First-principles data

According to r2SCAN with HSE06 band edges, N on O's site in Sc2Mo3O12 (Pbcn) (site 8d at 0.03 0.32 0.42, in the growth that favours it most) has a formation energy with the Fermi level at midgap of 3.52 eV. According to r2SCAN with HSE06 band edges, a H vacancy in CaHNaO4Si (P2_1) (growth conditions giving the lowest defect formation energy) has a formation energy with the Fermi level at midgap of -0.12 eV. According to r2SCAN+rVV10 with HSE06 band edges, Ge on the Cd site in As3Cd2Ge2P (C2) (growth conditions giving the lowest defect formation energy) (remark: further charges may be stable) has a formation energy with the Fermi level at midgap of 1.10 eV. At the r2SCAN with HSE06 band edges level, Pt on the Mg site in double perovskite La2MgO6Pt (growth conditions giving the lowest defect formation energy) shows a formation energy with the Fermi level at midgap of 2.25 eV. According to r2SCAN with HSE06 band edges, Cl vacancy in Sm(SeO3)Cl (Pnma) (in equilibrium with the phases into which the crystal would decompose) (remark: further charges may be stable) has a formation energy with the Fermi level at midgap of 1.88 eV. According to r2SCAN+rVV10 with HSE06 band edges, a Br-on-Te substitution in pyrite-type magnesium ditelluride (growth conditions giving the lowest defect formation energy) has a formation energy with the Fermi level at midgap of 1.16 eV. According to r2SCAN+rVV10 with HSE06 band edges, a F-on-Se substitution in Cd3S2Se (Fdd2) (growth conditions giving the lowest defect formation energy) (remark: further charges may be stable) has a formation energy with the Fermi level at midgap of 0.54 eV. At the r2SCAN+rVV10 with HSE06 band edges level, a H interstitial defect in Ga2Se2Te (I4_1md) (growth conditions giving the lowest defect formation energy) shows a formation energy with the Fermi level at midgap of 1.76 eV.